DFT results

Crystal  Space group  Method  Result
Co4Zn3Ga7  P63/mmc, #194  r2SCAN+rVV10  conventional cell volume 374.6 Å³; number of atoms in the cell 28
cubic perovskite BaHfS3  -  PBEsol  conventional cell volume (5 atoms) 121.5 Å³; volume per atom 24.30 Å³